Computed values

Crystal; Space group; Theory; Remark; Net moment per formula unit [μB]
Hf₂ON₂; P1; HSE06; -; 0.00
Cs₃CuSi₄; Pmmn; HSE06; -; 0.00
SmIrAl6; P4/mmm; PBEsol; not the ground state; 5.75
CaZrO₂; P6₃/mmc; r2SCAN; -; 0.00
Ac₄P₃Se; Cmmm; r2SCAN; -; 0.00
cubic antiperovskite Mn₃AgN; -; r2SCAN+rVV10; not the ground state; 10.88
Ca₁₀Ac₅P₄NI₂₀; P1; r2SCAN; -; 0.00
Cu₂FeGaSe₄; I4̄2m; v2-sregTM; another spin order may be lower; 3.60
CsDyIr₄Ge₄; P4/mmm; r2SCAN; 4f moments left out; 0.00
Mn₄N; Pm3̄m; PBE+D2; doubtful; 1.34
Eu2BrClF2; P21/m; r2SCAN; the magnetic order is undecided; 14.00
MnBi; Cmcm; LAK; another spin order may be lower; 3.69
HgCd₄Te₅; R3m; HSE06+D3; -; 0.00
Sr3Cu3Zn; Cmcm; r2SCAN; -; 0.00
Mg₁₅BeO₁₆; F4̄3m; r2SCAN0; -; 0.00
Na₃AlP₂; Ibam; HSE06; -; 0.00
crednerite (CuMnO₂); -; r2SCAN; -; 0.00
Nd₂PdPb; P4₂/mnm; r2SCAN; 4f moments left out; 0.00
Cs₂CuHgBr₆; I4/mmm; r2SCAN+rVV10; -; 0.00
Sr₂K₂NiO₂S₂; I4/mmm; HISS; another spin order may be lower; 2.00
γ-CoV₂O₆; -; HSE06; the magnetic order is undecided; 3.00
Si2Te; Cmcm; HSE06+D3; -; 0.00
ReCoGe; P6̄2m; MS-PBEl; another spin order may be lower; 0.74
TcAl₂; I4/mmm; r2SCAN; -; 0.80